Simulation summary

compound & symmetry & expt. & theory & result \\
\hline
Ca3CuAl3Ge2 & P-62m & - & r2SCAN & energy above the ground-state hull 7 meV/atom; cohesive energy Ec 3.72 eV/atom; density of states at the Fermi energy 0.19 per eV per atom; Sommerfeld constant without mass enhancement 4.05 mJ/(mol K²); crystal density 3.74 g/cm^3 \\
intermetallic LaPtZn4 & Pmma & - & r2SCAN & energy above the ground-state hull 89 meV/atom; cohesive energy Ec 3.09 eV/atom; density of states at the Fermi energy 0.53 per eV per atom; Sommerfeld constant without mass enhancement 7.50 mJ/(mol K²); crystal density 8.72 g/cm^3; formation energy per atom including spin-orbit coupling -0.497 eV/atom \\
yttrium niobium nitride (Y3NbN4) & Cmmm & - & r2SCAN & energy above the ground-state hull 72 meV/atom; cohesive energy Ec 6.48 eV/atom; density of states at the Fermi energy 0.23 per eV per atom; Sommerfeld constant without mass enhancement 4.40 mJ/(mol K²); crystal density 6.48 g/cm^3 \\
dicobalt boride (Co2B) & I4/mcm & Sommerfeld coefficient = 13.401 mJ/(mol K²), density = 8.05 g/cm³ (tetragonal) & r2SCAN & energy above the ground-state hull 9 meV/atom; cohesive energy Ec 5.40 eV/atom; density of states at the Fermi energy 0.41 per eV per atom; Sommerfeld constant without mass enhancement 2.91 mJ/(mol K²); crystal density 8.28 g/cm^3 \\
Y2RuB6 & Pbam & - & r2SCAN & energy above the ground-state hull 0.0 meV/atom; cohesive energy Ec 6.47 eV/atom; density of states at the Fermi energy 0.09 per eV per atom; Sommerfeld constant without mass enhancement 1.80 mJ/(mol K²); crystal density 5.92 g/cm^3 \\
intermetallic CoAu5Zn6 & C2/m & - & r2SCAN & energy above the ground-state hull 31 meV/atom; cohesive energy Ec 2.73 eV/atom; density of states at the Fermi energy 0.21 per eV per atom; Sommerfeld constant without mass enhancement 5.9 mJ/(mol K²); crystal density 13.16 g/cm^3; formation energy per atom including spin-orbit coupling -0.182 eV/atom \\
strontium platinum silicide (Sr4Pt3Si) & Pmm2 & - & r2SCAN & energy above the ground-state hull 92 meV/atom; cohesive energy Ec 4.43 eV/atom; density of states at the Fermi energy 0.39 per eV per atom; Sommerfeld constant without mass enhancement 7.28 mJ/(mol K²); crystal density 7.26 g/cm^3; formation energy per atom including spin-orbit coupling -0.787 eV/atom \\
gold lead phosphide (Au2PbP2) & Cmcm & - & r2SCAN & energy above the ground-state hull 0.0 meV/atom; cohesive energy Ec 3.47 eV/atom; density of states at the Fermi energy 0.34 per eV per atom; Sommerfeld constant without mass enhancement 4.05 mJ/(mol K²); crystal density 10.41 g/cm^3; formation energy per atom including spin-orbit coupling -0.176 eV/atom \\
zirconium silver carbide (Zr4AgC3) & P6_3/mmc & - & r2SCAN & energy above the ground-state hull 42 meV/atom; cohesive energy Ec 6.83 eV/atom; density of states at the Fermi energy 0.41 per eV per atom; Sommerfeld constant without mass enhancement 7.68 mJ/(mol K²); crystal density 6.92 g/cm^3 \\
intermetallic SrAg3Au8 & R3m & - & r2SCAN & energy above the ground-state hull 64 meV/atom; cohesive energy Ec 3.36 eV/atom; density of states at the Fermi energy 0.23 per eV per atom; Sommerfeld constant without mass enhancement 6.6 mJ/(mol K²); crystal density 13.81 g/cm^3; formation energy per atom including spin-orbit coupling -0.222 eV/atom \\
intermetallic Sr2Rh3Ir & R-3m & - & r2SCAN & energy above the ground-state hull 7 meV/atom; cohesive energy Ec 4.80 eV/atom; density of states at the Fermi energy 0.78 per eV per atom; Sommerfeld constant without mass enhancement 11.10 mJ/(mol K²); crystal density 9.86 g/cm^3; formation energy per atom including spin-orbit coupling -0.300 eV/atom \\
intermetallic Ca6PtAu & Amm2 & - & r2SCAN & energy above the ground-state hull 11 meV/atom; cohesive energy Ec 3.26 eV/atom; density of states at the Fermi energy 0.71 per eV per atom; Sommerfeld constant without mass enhancement 13.36 mJ/(mol K²); crystal density 4.12 g/cm^3; formation energy per atom including spin-orbit coupling -0.558 eV/atom \\
cesium silver magnesium bromide (Cs3Ag2MgBr9) & P-3m1 & - & r2SCAN+rVV10 & energy above the ground-state hull 39 meV/atom; cohesive energy Ec 2.92 eV/atom; density of states at the Fermi energy 0.21 per eV per atom; Sommerfeld constant without mass enhancement 7.5 mJ/(mol K²); crystal density 4.85 g/cm^3 \\
intermetallic Ca3PtGa3Sn2 & P-62m & - & r2SCAN & energy above the ground-state hull 61 meV/atom; cohesive energy Ec 3.69 eV/atom; density of states at the Fermi energy 0.25 per eV per atom; Sommerfeld constant without mass enhancement 5.40 mJ/(mol K²); crystal density 6.25 g/cm^3; formation energy per atom including spin-orbit coupling -0.686 eV/atom \\
Ag2AlS3 & Imm2 & - & r2SCAN & energy above the ground-state hull 85 meV/atom; cohesive energy Ec 3.59 eV/atom; density of states at the Fermi energy 0.48 per eV per atom; Sommerfeld constant without mass enhancement 6.78 mJ/(mol K²); crystal density 4.32 g/cm^3 \\
hafnium chromium boride (Hf2CrB2) & P4/mbm & - & r2SCAN & energy above the ground-state hull 49 meV/atom; cohesive energy Ec 6.31 eV/atom; density of states at the Fermi energy 0.40 per eV per atom; Sommerfeld constant without mass enhancement 4.70 mJ/(mol K²); crystal density 11.22 g/cm^3; formation energy per atom including spin-orbit coupling -0.596 eV/atom \\